Calculations on Hf2TiBi intermetallic [Cmcm] with r2SCAN meta-GGA yield an average DOS within approximately ±0.2 eV of the Fermi level of 0.941 states/eV per atom. With MS-PBEl, we obtain for IrPtNi2Al4 [R-3m] an average DOS within approximately ±0.2 eV of the Fermi level of 0.418 states/eV per atom. With r2SCAN meta-GGA, we obtain for the (010) surface of La3Zn2Sn2 [Immm] (9.0 Å film) an average DOS within approximately ±0.2 eV of the Fermi level of 0.915 states/eV per atom. Calculations on NbPtZn intermetallic [Cmcm] with DFT (PBEsol) yield an average DOS within approximately ±0.2 eV of the Fermi level of 0.594 states/eV per atom, a G_VRH of 44.65 GPa, an E_Hill of 124.6 GPa, an unscreened plasma energy averaged over polarisation directions of 4.045 eV, a ρ × λ (directional average) of 13.37 10⁻¹⁶ Ω m² and an isotropic Poisson ratio (VRH) of 0.396. Calculations on Mg2Y2LuIn intermetallic [P-3m1] ((0001) plane strained biaxially by +0.75%) with HSE06 hybrid DFT yield an average DOS within approximately ±0.2 eV of the Fermi level of 0.567 states/eV per atom, a strain energy of 1.309 meV/atom and an average in-plane stress (tensile positive) of 1.017 GPa. Calculations on HfW2N (hafnium tungsten nitride) [P4/nmm] with HSE12s+SOC yield an average DOS within approximately ±0.2 eV of the Fermi level of 0.331 states/eV per atom. Calculations on Hf4Co3Au intermetallic [Pm] (using the Hf4Pt3Au cell parameters) with HSE06 hybrid DFT yield an average DOS within approximately ±0.2 eV of the Fermi level of 0.556 states/eV per atom. With rSCAN, we obtain for C54 TiSi2 an average DOS within approximately ±0.2 eV of the Fermi level of 0.348 states/eV per atom. Calculations on WCu4 intermetallic [I4/m] with HSE06 hybrid DFT yield an average DOS within approximately ±0.2 eV of the Fermi level of 0.448 states/eV per atom. With vdW-DF3-opt1, we obtain for TiNiCuAl intermetallic [P-6m2] (using the ZrNiCuAl cell parameters) an average DOS within approximately ±0.2 eV of the Fermi level of 0.716 states/eV per atom. With r2SCAN+rVV10, we obtain for CrRh2 [P63/mmc] an average DOS within approximately ±0.2 eV of the Fermi level of 0.749 states/eV per atom. With LDA (VWN), we obtain for SrCa3Zn2 [P4/mmm] an average DOS within approximately ±0.2 eV of the Fermi level of 0.836 states/eV per atom. Calculations on Au4NiCd intermetallic [P4/mmm] with HSE06 hybrid DFT yield an average DOS within approximately ±0.2 eV of the Fermi level of 0.289 states/eV per atom. Calculations on Ag7In2 intermetallic [P-3m1] with DFT (PBEsol) yield an average DOS within approximately ±0.2 eV of the Fermi level of 0.273 states/eV per atom. With rev-vdW-DF2, we obtain for La3Cu2Zn intermetallic [P4/mmm] an average DOS within approximately ±0.2 eV of the Fermi level of 1.142 states/eV per atom. Calculations on ScGe2 [Cmcm] (+1% biaxial strain in the (001) plane) with HSE06 hybrid DFT yield an average DOS within approximately ±0.2 eV of the Fermi level of 0.357 states/eV per atom, a strain energy of 1.813 meV/atom and an average in-plane stress (tensile positive) of 1.601 GPa.